Computed values

HSE run on CoPO₄·H₂O (C2/c, no. 15) finished: calculated smallest direct gap = 2.89 eV
rVV10 run on (110)-oriented Y₃PdCu₂ surface (P4/mmm, no. 123), film thickness 4.9 Å finished: average DOS within approximately ±0.2 eV of the Fermi level = 0.984 states/eV per atom
r²SCAN run on Y₂Pd₂Pt₄Si (I4/mmm, no. 139) finished: C_abs/V of a small sphere in water (400–700 nm) = 17 μm²/μm³, C_abs/V of a small sphere in water (700–1350 nm) = 6.0 μm²/μm³
r²SCAN run on YNiB₄ (Pbam, no. 55) finished: Y-site Vzz = 0.86 ×10²¹ V/m², ηQ(Y) = 0.82, Ni-site Vzz = 2.95 ×10²¹ V/m², ηQ(Ni) = 0.32, abs(CQ) for Ni = 11.6 MHz, Ni NQR frequency ν_NQR (highest line) = 5.88 MHz
HSEsol run on alpha-TeVO4 (P21/c), +1% biaxial strain in the (100) plane finished: calculated bandgap energy = 2.43 eV
r2SCAN+rVV10 run on Ni₂Te (P3̄m1, no. 164) finished: mean atomic volume = 17.0 A^3/atom
r²SCAN run on Hf4NbC5 (I4/m) finished: formation energy = -1.01 eV per atom
HSE run on CdZrN₂ (P3m1, no. 156), in the ZnZrN₂ lattice finished: c44 = -61.79 GPa
r²SCAN run on PdPt₈Al₂ (C2/m, no. 12) finished: Pt–Al nearest-neighbor distance = 2.59 Å, Pd–Pt nearest-neighbor distance = 2.70 Å
r²SCAN run on La₅Ir₂Ge₅ (C2/m, no. 12) finished: wavelength of the reflectance dip = 550 nm, reflectivity at the bottom of the spectral dip = 43 %
r2SCAN+rVV10 run on C17H11Cl2CuHgN5 (P-1) finished: formation energy = 0.00 eV per atom
GGA-PBEsol run on BaAu2Sn2 (P21/m) finished: frequency of the lowest Γ-point optical mode (negative values denote imaginary frequencies) = 29.31 cm-1
r2SCAN+D3(BJ)-ATM run on K₅NaO₂Po (P4/mmm, no. 123) finished: frequency of the lowest Γ-point optical mode (negative values denote imaginary frequencies) = 69.91 cm-1
GGA-PBEsol run on Ga₂Al₃AsSb₄ (Cm, no. 8) finished: formation energy = -0.15 eV per atom
r2SCAN+rVV10 run on MnTiTe₄ (P3̄m1, no. 164) finished: mean atomic volume = 27.1 A^3/atom
r²SCAN run on Sc₂Co₅SnSi₂ (P4/mbm, no. 127) finished: worst-axis ρ0λ = 44.4 ×10⁻¹⁶ Ω m², charge-current spin polarization Pj = 55 %
HSE12 run on Mn₂CoGe (P4/mmm, no. 123), -3% (001) biaxial strain (remark: doubtful: it relaxed to a cell whose proportions differ from the given one's by over 8%) finished: calculated bandgap energy = 0.00 eV
r2SCAN + spin-orbit coupling run on C₁₅H₁₃N₅O (P1̄, no. 2) finished: valence-band spin splitting Δv = 0.00 meV, valence-band spin-splitting coefficient α = 0.00 eV Å, conduction band spin-splitting energy = 0.00 meV, spin-splitting parameter α of the conduction band = 0.00 eV Å
r²SCAN run on LaCu₂Ga₃ (P6/mmm, no. 191) finished: unscreened intraband plasma energy = 5.18 eV, lowest principal unscreened plasma frequency = 5.00 eV, first (lowest) plasmon energy = 13.79 eV, Q_LSP (−ε′/ε″) at 633 nm = 0.40, fraction of incident sunlight absorbed by an opaque specimen = 38 %, luminous transmittance T_lum for a 10 nm thin film = 22 %
r²SCAN run on Sr3Y3ScS8 (R-3m) finished: color coordinate L* = 37, a* = -4, CIELAB yellow-blue coordinate b* = -9, chroma (C*ab) = 10
evGW0@r2SCAN run on CaClI (C2/m), -1.5% uniaxial strain along [001] finished: calculated direct band gap = 7.018 eV
r2SCAN with HSE06 band edges run on V2MgAg2BaO8 (P-3, No. 147), holmium-on-silver substitution, in equilibrium with the phases into which the crystal would decompose (remark: further charges may be stable) finished: E_f(q = +2, EF = E_VBM) = -1.46 eV, E_f(q = +1, EF = E_VBM) = 1.76 eV, E_f(q = 0, EF = E_VBM) = 5.36 eV
HSE run on CoF3 (I4/mcm) finished: electronic dielectric constant = 2.73, index of refraction (n) = 1.65, birefringence magnitude = 0.032, reflectance in the transparent region below the gap = 0.061, high-frequency polarizability α∞ = 4.83 Å³ per formula unit; vs experiment: CoF3 (R-3c): refractive index = 1.726 (at 589 nm, along c)
r²SCAN run on Zn0.75Mg1.25PN3 (Cmc21), random alloy finished: formation energy = -0.91 eV per atom